Simulation summary

Calculations on Pd3HfSe5 [R3] with DFT (PBEsol) yield a conventional cell volume (hexagonal axes, 27 atoms) of 511.3 Å³ and a volume per atom of 18.94 Å³. With DFT (r2SCAN), we obtain for Nb3AuZn [P213] a conventional cell volume (Z = 4) of 338.0 Å³. With DFT (r2SCAN), we obtain for Zr2N2Te [Immm] a cell volume of 196.8 Å³ and a number of formula units Z of 2. With DFT (r2SCAN), we obtain for Th2Ta6O19 [P63/mcm] a cell volume V of 706.9 Å³ and a number of formula units Z of 2. With DFT (PBEsol), we obtain for Pb7Si [P-4m2] a unit cell volume (8 atoms) of 304.0 Å³. Calculations on Cd2STe [P-4m2] with MACE-MPA-0 (machine-learned potential) yield a unit cell volume of 124.2 Å³ and a number of formula units Z of 1. Calculations on Rb2ZnSnTe4 [I-42m] with hybrid DFT (HSE06) yield a volume of the unit cell (Z = 2) of 583.5 Å³. With DFT (r2SCAN), we obtain for Sr2AlSn3 [Cm] a conventional cell volume of 354.4 Å³, a number of formula units Z of 2 and a volume per atom of 29.53 Å³. With DFT (r2SCAN), we obtain for In2SiO5 [P21/c] a unit cell volume of 787.2 Å³, a number of formula units Z of 8 and a volume per atom of 12.30 Å³. With DFT-LDA, we obtain for Cs2Na3LiAs2 [Pm] a volume of the conventional unit cell (8 atoms) of 237.1 Å³. Calculations on Mn3Cu [Pmmn] with DFT (PBEsol) (remark: doubtful) yield a unit cell volume of 85.50 Å³ and a number of formula units Z of 2. With r²SCAN+U, we obtain for TlBi2FeO6 [P21/c] a conventional cell volume of 268.4 Å³, a number of atoms in the cell of 20 and a volume per atom of 13.42 Å³.